First-principles data

We ran PBEsol + SOC on tetragonal La2RhIrB2N2 (space group P-4m2) and found that its plasma energy ħω_p is 3.4 eV, its RMS Fermi speed is 0.51 ×10⁶ m/s, its N_↑(EF) + N_↓(EF) is 0.24 per eV per atom, its λep is 0.32, its transport electron-phonon coupling constant is 0.30 and its phonon energy ħω where cumulative λtr(ω) reaches λtr/2 is 25 meV.
We ran PBEsol + SOC on Nb2CTeS (space group P3m1) and found that its plasma energy ħω_p is 1.5 eV, its RMS Fermi speed is 0.31 ×10⁶ m/s, its ħω_ln is 21 meV, its Allen–Dynes root-mean-square phonon frequency ω2 is 28 meV, its Eliashberg function moment 2∫ω α²F(ω) dω is 160 meV² and its phonon energy at 50% of the integrated e-ph coupling strength λ is 22 meV.
We ran DFT (r2SCAN) on tetragonal SrPd2P2 (space group I4/mmm) and found that its plasma energy ħω_p along a is 4.4 eV and its ħω_p,c is 5.9 eV.
When BaRh2Sn2 (space group I4/mmm) is calculated with PBEsol + SOC, the plasma energy ħω_p is 3.4 eV, the RMS Fermi speed is 0.52 ×10⁶ m/s, the N_↑(EF) + N_↓(EF) is 0.38 per eV per atom, the λep is 0.29, the transport electron-phonon coupling constant is 0.28 and the phonon energy ħω where cumulative λtr(ω) reaches λtr/2 is 8.2 meV.